{"formula": "AsFNNa", "sg": "#160", "xc": "r2SCAN", "unit cell volume (hexagonal axes, Z = 3) [Å³]": 154.7}
{"formula": "Mo2P3", "sg": "P-6m2", "xc": "r2SCAN", "volume of the unit cell (5 atoms) [Å³]": 77.90}
{"formula": "Cd5S2Se2Te", "sg": "P-1", "xc": "MACE-MPA-0 (machine-learned potential)", "unit cell volume [Å³]": 238.2, "number of formula units Z": 1}
{"formula": "InLuPbS4", "sg": "#62", "xc": "r2SCAN", "unit cell volume [Å³]": 645.4, "number of formula units Z": 4}
{"formula": "Au6GaPd", "sg": "#139", "xc": "HSE06", "volume of the conventional unit cell (16 atoms) [Å³]": 271.0}
{"formula": "marcasite ferrous disulfide", "xc": "r2SCAN", "cell volume V (Z = 2) [Å³]": 80.84}
{"formula": "Na5H13C4P2O16", "sg": "#15", "xc": "r2SCAN", "unit-cell volume (Z = 4) [Å³]": 1595, "volume per atom [Å³]": 9.970}
{"formula": "ScAm2NbO7", "sg": "Imma", "xc": "r2SCAN", "cell volume [Å³]": 580.8, "number of atoms in the cell": 44, "volume per atom [Å³]": 13.20}
{"formula": "Ru2Sc3Y", "sg": "#123", "xc": "r2SCAN", "unit-cell volume (Z = 1) [Å³]": 122.9}
{"formula": "Cd3In2O8Si", "sg": "#8", "xc": "MACE-MPA-0 (machine-learned potential)", "unit cell volume (28 atoms) [Å³]": 380.7}
{"formula": "Fe2Ni3", "sg": "#12", "xc": "EAM (force field)", "cell volume [Å³]": 106.1, "number of atoms in the cell": 10}
{"formula": "wurtzite GeSi", "xc": "optB88-vdW", "cell volume [Å³]": 87.40, "number of formula units Z": 2}
{"formula": "BaZn2Ge2", "sg": "I4/mmm", "xc": "r2SCAN", "volume of the conventional unit cell [Å³]": 215.9, "number of atoms in the cell": 10}
{"formula": "HPSr2", "sg": "#156", "xc": "PET-OMat-S (machine-learned potential)", "cell volume (Z = 1) [Å³]": 119.7}
{"formula": "Al3Nb2Ni", "sg": "#166", "xc": "PET-OMat-S (machine-learned potential)", "unit cell volume (hexagonal axes, 18 atoms) [Å³]": 270.6, "volume per atom [Å³]": 15.03}
{"formula": "Al3GaN2P2", "sg": "#139", "xc": "PBEsol", "unit cell volume [Å³]": 202.5, "number of formula units Z": 2}
{"formula": "Co4NiV", "sg": "#12", "xc": "PBEsol", "remark": "doubtful", "cell volume V [Å³]": 126.4, "number of atoms in the cell": 12}
{"formula": "Br6LiNaSn2", "sg": "#146", "xc": "r2SCAN", "unit-cell volume (hexagonal axes) [Å³]": 973.8, "number of formula units Z": 3, "volume per atom [Å³]": 32.46}
{"formula": "Ge4PbSi2Sn", "sg": "#6", "xc": "SevenNet-l3i5 (machine-learned potential)", "cell volume V (16 atoms) [Å³]": 417.0, "volume per atom [Å³]": 26.06}
{"formula": "BO6Sb3", "sg": "#2", "xc": "HSE06", "unit-cell volume (20 atoms) [Å³]": 419.6, "volume per atom [Å³]": 20.98}
{"formula": "GaO48Si22V", "sg": "#5", "xc": "r2SCAN", "cell volume (Z = 2) [Å³]": 1849, "volume per atom [Å³]": 12.84}
{"formula": "Cl6Cs2LaRb", "sg": "#225", "xc": "PET-OMAD-S (machine-learned potential)", "cell volume (40 atoms) [Å³]": 1546}
{"formula": "AsSbSeTe2", "sg": "#160", "xc": "r2SCAN+rVV10", "cell volume (hexagonal axes) [Å³]": 432.3, "number of atoms in the cell": 15}
{"formula": "Cu9In4", "sg": "#215", "xc": "PET-OMAD-S (machine-learned potential)", "cell volume V [Å³]": 742.0, "number of atoms in the cell": 52}